DFT results

crystal; space group; system; theory; result
Li2GaMnSe4; P2/m; spins ferromagnetic; N12; "mean density of states in a window of roughly ±0.4 eV centred on E_F 0.378 states/eV per atom; electron spin polarization in an energy window around E_F -0.56 %; largest single-site spin moment (m_max) 3.256 Bohr magnetons"
Hf3Co2Cu; P4/mmm; Fe substituting for Cu, 1 in 4; BEEF-vdW; "mean density of states in a window of roughly ±0.4 eV centred on E_F 0.832 states/eV per atom; electron spin polarization in an energy window around E_F 6.90 %; M_tot per cell 6.234 Bohr magnetons; largest single-site spin moment (m_max) 0.977 Bohr magnetons"
Nb₂W₃Si₃C₈; #156; Ga incorporated on the Si sublattice (Ga_Si) (site 1 of 3), doped with 8.33% gallium; HISS+SOC; mean density of states in a window of roughly ±0.4 eV centred on E_F 0.302 states/eV per atom
CsErCdTe3; Cmcm; +0.75% uniaxial strain along [001]; DFT (PBEsol); "mean density of states in a window of roughly ±0.4 eV centred on E_F 0.861 states/eV per atom; electron spin polarization in an energy window around E_F -73.93 %; largest single-site spin moment (m_max) 2.620 Bohr magnetons; strain energy per atom 0.315 meV per atom; σ (uniaxial, tension positive) 0.346 GPa"
delafossite PdCoO₂; -; -; WC; mean density of states in a window of roughly ±0.4 eV centred on E_F 0.308 states/eV per atom
HfNb₇C₆Si₂; #156; P incorporated on the C sublattice (P_C) (site 2 of 6), doped with 16.7% phosphorus; DFT-LDA; mean density of states in a window of roughly ±0.4 eV centred on E_F 0.427 states/eV per atom
BaSr₃Zn₂; #12; -; HSE06 hybrid DFT; mean density of states in a window of roughly ±0.4 eV centred on E_F 0.962 states/eV per atom
Mg₇CuO₈; #123; -; HSE06 hybrid DFT; mean density of states in a window of roughly ±0.4 eV centred on E_F 0.083 states/eV per atom
VTa4NbC6; P-3m1; -; r²SCAN+D3(BJ)-ATM; mean density of states in a window of roughly ±0.4 eV centred on E_F 0.353 states/eV per atom
VW₂; #139; Mn incorporated on the vanadium sublattice (Mn_V), substituted fraction x = 1/9; r²SCAN+rVV10; mean density of states in a window of roughly ±0.4 eV centred on E_F 0.423 states/eV per atom
Zr₂PbO₂; #139; neutral B interstitial (Bᵢ), supercell of 25 atoms; v2-sregTM; mean density of states in a window of roughly ±0.4 eV centred on E_F 0.318 states/eV per atom
HfRuPdGa; #119; -; HSE06 hybrid DFT; mean density of states in a window of roughly ±0.4 eV centred on E_F 0.221 states/eV per atom
MgNiSi; Pnma; Cu substituting for Ni, 1 in 8; DFT (PBEsol); mean density of states in a window of roughly ±0.4 eV centred on E_F 0.366 states/eV per atom
Ti5TaN6; C2/m; neutral Ti vacancy (site 2 of 3), 36-atom cell; WC; mean density of states in a window of roughly ±0.4 eV centred on E_F 0.388 states/eV per atom
MgZr₅In₆; #2; neutral In self-interstitial (Inᵢ), supercell of 24 atoms; r²SCAN+SOC; mean density of states in a window of roughly ±0.4 eV centred on E_F 0.511 states/eV per atom
Sc₃FeSi₃; #12; Ta incorporated on the Sc sublattice (Ta_Sc) (10-fold site), substituted fraction x = 1/18; r²SCAN+SOC; mean density of states in a window of roughly ±0.4 eV centred on E_F 0.571 states/eV per atom